DFT results

Calculations on a (100)-oriented film of In2AgAu6 (~9 Å thick, outermost In replaced by Sn) with HSE06 yield a density of states within about 0.2 eV of the Fermi energy of 0.292 states/eV per atom. With r²SCAN, we obtain for GaNiPt2 in I4/mmm, #139 a magnetic moment per atom of 0.00 μB per atom.